Compound & Symmetry & Method & Result \\
\hline
ordered MgGe$_{0.5}$Si$_{0.5}$N$_{2}$ & I$\bar{4}$2m & DFT-PBEsol & unit cell volume 177.3 Å³; number of atoms in the cell 16 \\
NbIr & Pmma & DFT-PBEsol & unit cell volume 62.56 Å³; number of formula units Z 2 \\
AgPd$_{4}$Mo & Pmmm & DFT-PBEsol & unit cell volume 89.31 Å³; number of formula units Z 1 \\
GaPd$_{14}$Mg & P4/mmm & DFT-r2SCAN & unit cell volume (16 atoms) 238.1 Å³; volume per atom 14.88 Å³ \\
GaHg$_{2}$LiSe$_{4}$ & I$\bar{4}$ & DFT-PBEsol & unit cell volume 413.8 Å³; number of atoms in the cell 16; volume per atom 25.87 Å³ \\
β-MnS & F-43m & rVV10 & unit cell volume 163.9 Å³; number of formula units Z 4 \\
BiInO$_{2}$ & P6$_{3}$/mmc & SCAN & unit cell volume 134.2 Å³; number of formula units Z 2; volume per atom 16.77 Å³ \\
BaMo3Te3 & P63/m & DFT-PBEsol & unit cell volume 350.8 Å³; number of atoms in the cell 14; volume per atom 25.06 Å³ \\
Ir6Zn3ZrAl2 & Immm & HISS & unit cell volume (24 atoms) 335.0 Å³; volume per atom 13.96 Å³ \\
FeIrSi8 & Cmmm & DFT-PBEsol & unit cell volume (Z = 2) 296.5 Å³; volume per atom 14.82 Å³ \\
SnSi$_{3}$ & Fmm2 & PET-MAD-S 1.6 (machine-learned potential) & unit cell volume 396.5 Å³; number of formula units Z 4 \\
NiCoSi$_{4}$ & Imma & DFT-r2SCAN & unit cell volume 607.0 Å³; number of formula units Z 8; volume per atom 12.65 Å³ \\